crystal; space group; method; relative spread of the superconducting gap over the Fermi surface (r2SCAN, with any SOC correction) [%]; clean-limit London penetration depth (r2SCAN, with any spin-orbit correction) [nm]; ξ_clean (r²SCAN, incl. spin-orbit coupling correction, if any) [nm]; product λ⟨ω²⟩ of EPC constant and mean square phonon frequency in r2SCAN, with any SOC correction [meV²]; ωln [meV]
Y2ZrPd3Al3; Amm2; DFT (r2SCAN); 65; 69; 186; 173; 12.8